monoclinic BeLi6O4 in C2/c | DFT-r2SCAN | volume per atom: 7.8 A^3/atom
tetragonal ordered ZnS0.5Se0.5 in P-4m2 | DFT-PBEsol (remark: without LO-TO splitting) | maximum zone-center phonon frequency (no LO-TO splitting): 287 cm^-1